DFT results

Task: estimate the r2SCAN meta-GGA result for Al3Co2 (I4/mmm, no. 139).
Answer: cell volume (10 atoms) 121.8 Å³

Task: estimate the PET-OMat-S (machine-learned potential) result for FePtSc4 (P4/mmm, no. 123).
Answer: cell volume 119.3 Å³ and number of atoms in the cell 6

Task: estimate the HISS result for Hf2NbZn (P4/mmm, no. 123) (remark: doubtful: it relaxed to a cell whose proportions differ from the given one's by over 8%).
Answer: cell volume 78.05 Å³ and number of formula units Z 1

Q: What does GGA-PBEsol give for C3ScW2 (P63/mmc, no. 194)?
A: The cell volume (12 atoms) is 131.3 Å³.

Task: estimate the HSE06 hybrid DFT result for Cl6InKTiTl (R3, no. 146).
Answer: cell volume (hexagonal axes, Z = 3) 929.8 Å³ and volume per atom 30.99 Å³

Task: estimate the r2SCAN meta-GGA result for BaCuP2Sr (Cmc21, no. 36).
Answer: cell volume 544.3 Å³ and number of atoms in the cell 20

Q: What does GGA-PBEsol give for Ac2Ag3Al5 (P4mm, no. 99)?
A: The cell volume is 218.1 Å³ and the number of atoms in the cell is 10.

Task: estimate the PBE+U result for MnNaO8W2 (P2/c, no. 13).
Answer: cell volume 298.6 Å³ and number of atoms in the cell 24

Q: What does r2SCAN meta-GGA give for Sr2Ag6InGa (C2/m)?
A: The cell volume is 494.0 Å³ and the number of formula units Z is 2.

Q: What does DFT-LDA give for Cd3Mg2Te5 (I-4m2, no. 119)?
A: The cell volume is 653.4 Å³, the number of formula units Z is 2 and the volume per atom is 32.67 Å³.

Task: estimate the GGA-PBEsol result for Ni2AuAgSn4 (C2/m).
Answer: cell volume 308.0 Å³ and number of formula units Z 2

Q: What does GGA-PBE give for IrNb2O8Ru (Cmmm, no. 65)?
A: The cell volume is 275.3 Å³ and the number of formula units Z is 2.

Q: What does r2SCANh give for CsF3Xe (P63/mmc, no. 194)?
A: The cell volume (10 atoms) is 288.6 Å³.

Q: What does r2SCAN meta-GGA give for Nb4ZnC3 (P63/mmc)?
A: The cell volume (16 atoms) is 205.9 Å³.

Q: What does DFT-LDA give for In4SbP3 (P-43m)?
A: The cell volume is 215.1 Å³ and the number of formula units Z is 1.

Task: estimate the r2SCAN meta-GGA result for Fe3In2Mn4 (P-1, no. 2).
Answer: cell volume (Z = 2) 274.9 Å³